Calculated properties

Task: estimate the PBEsol result for Ti4InAs3 [P63/mmc].
Answer: average volume per atom 17.8 Å³ per atom

Q: What does r2SCAN + SOC give for holes in TiGeO4 [P21/c]?
A: The S at carrier concentration 1e+18 cm⁻³ and T = 300 K is 561 uV/K, the S at carrier concentration 1e+19 cm⁻³ and T = 300 K is 364 uV/K, the S at carrier concentration 1e+20 cm⁻³ and T = 300 K is 177 uV/K and the S at carrier concentration 1e+21 cm⁻³ and T = 300 K is 50 uV/K.